Calculated properties

Task: estimate the r2SCAN with HSE06 band edges result for a Vac_K center in KHfS2F [P2_1/m, monoclinic] (in the growth limit that most favours this defect) (remark: further charges may be stable).
Answer: ΔEf(q = 0) with the Fermi energy at the VBM 1.35 eV and ΔEf(q = -1) with the Fermi energy at the VBM 2.05 eV

Q: What does r2SCAN+rVV10 with HSE06 band edges give for a film of Ni(001) on SrMoO4(112)?
A: The electron injection barrier is 0.925 eV.

Q: What does r²SCAN give for Sc4Ni2Cu [R-3m]?
A: The 3d-projected electron count per Sc site in the occupied bands is 1.9, the mean energy of the filled scandium 3d states measured from the Fermi level is -1.79 eV, the 3d-projected electron count per Ni site in the occupied bands is 8.9, the mean energy of the filled nickel 3d states measured from the Fermi level is -2.20 eV, the 3d-projected electron count per Cu site in the occupied bands is 9.7 and the mean energy of the filled copper 3d states measured from the Fermi level is -3.51 eV.

Q: What does r²SCAN give for SrPd2S4 [P2_1/m, monoclinic]?
A: The energy offset between the first and second valence bands is 0.00 eV.

Task: estimate the SG4 result for ordered Ba0.5Ca0.5 [Cmmm, orthorhombic].
Answer: lowest zone-centre optic mode frequency (negative when imaginary) 53.11 1/cm

Task: estimate the HSE06+BSE result for C6H5N3OS [P2_1, monoclinic] (pressure: 2 GPa).
Answer: lowest direct exciton binding energy 2.121 eV and spectral position of the lowest-energy bright exciton 2.559 eV

Q: What does AM05 give for Ba2Pd4Sn3Bi [C222, orthorhombic]?
A: The D(E) averaged from about 0.4 eV below to about 0.4 eV above EF is 0.520 states/eV per atom.

Q: What does r²SCAN give for AgHf2O3(BO3) [Pc, monoclinic]?
A: The calculated bandgap is 2.76 eV.